First-principles data

Y$_{2}$HfS$_{5}$(001) surface (Pnma, no. 62) by band alignment in G0W0 (on r2SCAN's bands) -> surface ionisation potential of the most stable crystal face from one-shot GW 7.18 eV, surface one-shot GW electron affinity at the most stable facet 4.85 eV